First-principles data

cubic MgTaIr2 (Fm-3m, cubic)
functional: HSE
unit cell volume (Z = 4): 245.8 Å³

NiAs-type MgTe (P63/mmc)
functional: r²SCAN
unit cell volume: 105.3 Å³
number of atoms in the cell: 4
volume per atom: 26.32 Å³

ZnMoO4 (P-1)
functional: PBE+D3
remark: D3 may have made this false
unit cell volume (36 atoms): 523.4 Å³

tetragonal Zr3In2Al (P4/mmm, tetragonal)
functional: GGA-PBEsol
unit cell volume (Z = 1): 122.7 Å³
volume per atom: 20.44 Å³

orthorhombic Ca2HfH8 (Imm2, orthorhombic)
functional: r²SCAN
unit cell volume: 207.7 Å³
number of atoms in the cell: 22

In4N2PAs (P3m1)
functional: MACE-MPA-0 (machine-learned potential)
unit cell volume (Z = 1): 170.0 Å³

Si2MoWO10 (P-1)
functional: r²SCAN
unit cell volume: 175.6 Å³
number of formula units Z: 1

hexagonal BaAuBi (P63/mmc, hexagonal)
functional: r²SCAN
unit cell volume (6 atoms): 198.5 Å³
volume per atom: 33.08 Å³

cubic ceria
functional: GGA-PBE
unit cell volume (Z = 4): 163.2 Å³

Cd3ZnO4 (P-43m)
functional: AM05
unit cell volume (8 atoms): 121.3 Å³

orthorhombic calcium orthostannate (Pbam, orthorhombic)
functional: GGA-PBEsol
unit cell volume: 181.6 Å³
number of formula units Z: 2

monoclinic LuI3O9 (P21/c, monoclinic)
functional: CHGNet 0.3.0 (machine-learned potential)
unit cell volume: 831.9 Å³
number of atoms in the cell: 52
volume per atom: 16.00 Å³

rhombohedral FeNiTi2O6 (R3, rhombohedral)
functional: GGA-PBEsol
unit cell volume (hexagonal axes, 30 atoms): 299.7 Å³

rhombohedral Bi2Sb2Te3 (R-3m, rhombohedral)
functional: LDA
unit cell volume (hexagonal axes): 672.7 Å³
number of atoms in the cell: 21

hexagonal Y2HfN2 (P63/mmc, hexagonal)
functional: r²SCAN
unit cell volume: 167.3 Å³
number of atoms in the cell: 10

hexagonal SrZnSi (P-6m2, hexagonal)
functional: r²SCAN
unit cell volume (3 atoms): 71.86 Å³
volume per atom: 23.95 Å³

orthorhombic Hf4C3Se (Cmmm, orthorhombic)
functional: MACE-MPA-0 (machine-learned potential)
unit cell volume: 227.5 Å³
number of formula units Z: 2
volume per atom: 14.22 Å³

orthorhombic LaNiIn2 (Cmcm, orthorhombic)
functional: r²SCAN
unit cell volume (16 atoms): 363.2 Å³
volume per atom: 22.70 Å³

cubic CaLaAuGa (F-43m, cubic)
functional: optB86b-vdW
unit cell volume: 400.9 Å³
number of atoms in the cell: 16

Zr6Cu7Zn16 (Fm-3m)
functional: r²SCAN
unit cell volume: 1726 Å³
number of formula units Z: 4
volume per atom: 14.88 Å³

Sr3Sc2Ag2O5Se2 (I4/mmm)
functional: r²SCAN
unit cell volume: 478.5 Å³
number of formula units Z: 2

CaGe (Cmcm)
functional: HSE
unit cell volume: 199.1 Å³
number of atoms in the cell: 8

tetragonal LiIn3As2Se2 (P-4m2, tetragonal)
functional: r²SCAN+rVV10
unit cell volume (8 atoms): 215.5 Å³

IrO2 (P42/mnm)
functional: r²SCAN
unit cell volume: 63.67 Å³
number of formula units Z: 2

Ba2Al3FeO8 (P3)
functional: GGA-PBEsol
unit cell volume (Z = 1): 210.9 Å³

monoclinic Cs2BeO2 (P21/c, monoclinic)
functional: r²SCAN+rVV10
unit cell volume (20 atoms): 424.2 Å³

Mn3CoP3 (Cmc21)
functional: r²SCAN+rVV10
unit cell volume: 369.3 Å³
number of atoms in the cell: 28
volume per atom: 13.19 Å³

NbZn3Pt4 (I4/mmm)
functional: GGA-PBEsol
unit cell volume (16 atoms): 235.2 Å³

hexagonal YSc3 (P63/mmc, hexagonal)
functional: r²SCAN+SOC
unit cell volume (Z = 2): 215.5 Å³

monoclinic Zr2Se3S (Cm, monoclinic)
functional: PBE+D3(BJ)
unit cell volume: 283.6 Å³
number of atoms in the cell: 12

tetragonal KMgSb (P4/nmm, tetragonal)
functional: r²SCAN+rVV10
unit cell volume: 188.3 Å³
number of formula units Z: 2

monoclinic Cd6SSe5 (C2/m, monoclinic)
functional: PW91
unit cell volume: 555.6 Å³
number of atoms in the cell: 24
volume per atom: 23.15 Å³